DFT results

According to r²SCAN, LaFe₂Al₈ (space group Pbam, No. 55) has an elastic modulus c44 of 89.0 GPa, an elastic modulus c55 of 81.7 GPa and an elastic modulus c66 of 69.1 GPa. According to r²SCAN, TiW (space group P21/m) has an elastic modulus c46 of -1.2 GPa. At the r²SCAN level, MoRuRhPt (space group Pmmm, No. 47) shows an elastic modulus c11 of 470 GPa, an elastic modulus c12 of 240 GPa, an elastic modulus c13 of 214 GPa, an elastic modulus c22 of 471 GPa, an elastic modulus c23 of 207 GPa and an elastic modulus c33 of 484 GPa. According to r²SCAN, ScMg₃Ag₄ (space group P4/mmm, No. 123) has an elastic modulus c11 of 134 GPa, an elastic modulus c12 of 24.8 GPa, an elastic modulus c13 of 63.3 GPa, an elastic modulus c33 of 95.5 GPa, an elastic modulus c44 of 51.2 GPa and an elastic modulus c66 of 17.1 GPa. At the r2SCAN+rVV10 level, Ba₂SiSe₃S (space group P2₁/m, No. 11) shows an elastic modulus c11 of 48.6 GPa, an elastic modulus c12 of 12.6 GPa, an elastic modulus c13 of 26.3 GPa, an elastic modulus c22 of 64.8 GPa, an elastic modulus c23 of 20.0 GPa and an elastic modulus c33 of 55.5 GPa. At the r2SCAN+rVV10 and r2SCAN level, CuInSiSe₄ (space group I4̄, No. 82) shows an elastic modulus c11 of 62.9 GPa, an elastic modulus c12 of 23.3 GPa, an elastic modulus c13 of 37.8 GPa, an elastic modulus c33 of 59.1 GPa, an elastic modulus c44 of 32.7 GPa and an elastic modulus c66 of 21.9 GPa. At the r²SCAN level, ScCrN₂ (space group R3̄m, No. 166) shows an elastic modulus c11 of 487 GPa, an elastic modulus c12 of 116 GPa, an elastic modulus c13 of 119 GPa, an elastic modulus c33 of 463 GPa, an elastic modulus c44 of 194 GPa and an elastic modulus c14 of 15.3 GPa. At the r²SCAN level, europium disilicide (EuSi₂) (space group I4₁/amd, No. 141) shows an elastic modulus c11 of 100 GPa, an elastic modulus c12 of 30.3 GPa, an elastic modulus c13 of 43.2 GPa, an elastic modulus c33 of 194 GPa, an elastic modulus c44 of 53.8 GPa and an elastic modulus c66 of 53.8 GPa. According to r2SCAN+rVV10, CsLuCdTe₃ (space group Cmcm, No. 63) has an elastic modulus c44 of 9.9 GPa, an elastic modulus c55 of 18.7 GPa and an elastic modulus c66 of 14.7 GPa. According to r²SCAN, TaMoC (space group C2/m, No. 12) has an elastic modulus c44 of 135 GPa, an elastic modulus c55 of 135 GPa, an elastic modulus c66 of 178 GPa, an elastic modulus c15 of 27.2 GPa, an elastic modulus c25 of 3.3 GPa and an elastic modulus c35 of -22.3 GPa. At the r²SCAN level, Sc₂MnGeSi (space group C2/m, No. 12) shows an elastic modulus c46 of 0.9 GPa. At the r²SCAN level, Mn₂RhAu₆ (space group C2/m, No. 12) shows an elastic modulus c44 of 61.7 GPa, an elastic modulus c55 of 36.9 GPa, an elastic modulus c66 of 64.4 GPa, an elastic modulus c15 of -4.6 GPa, an elastic modulus c25 of 6.0 GPa and an elastic modulus c35 of -2.2 GPa. At the r2SCAN and HSE06 level, Gd3CuGeS7 (space group P63) shows an elastic modulus c11 of 128 GPa, an elastic modulus c12 of 40.7 GPa, an elastic modulus c13 of 53.8 GPa, an elastic modulus c33 of 77.2 GPa and an elastic modulus c44 of 39.4 GPa. According to r²SCAN, Zr₂Mn₃Fe (space group C2, No. 5) has an elastic modulus c44 of 51.6 GPa, an elastic modulus c55 of 70.3 GPa, an elastic modulus c66 of 60.5 GPa, an elastic modulus c15 of -5.4 GPa, an elastic modulus c25 of 4.8 GPa and an elastic modulus c35 of -8.8 GPa. At the r2SCAN+rVV10 level, CrSb3S8 (space group R-3m) shows an elastic modulus c11 of 134 GPa, an elastic modulus c12 of 36.8 GPa, an elastic modulus c13 of 11.8 GPa, an elastic modulus c33 of 35.5 GPa, an elastic modulus c44 of 11.8 GPa and an elastic modulus c14 of 4.0 GPa. According to r2SCAN+U, YMn2AlO2(BO3)2 (space group Pc) has an elastic modulus c11 of 179 GPa, an elastic modulus c12 of 90.8 GPa, an elastic modulus c13 of 91.5 GPa, an elastic modulus c22 of 248 GPa, an elastic modulus c23 of 119 GPa and an elastic modulus c33 of 265 GPa.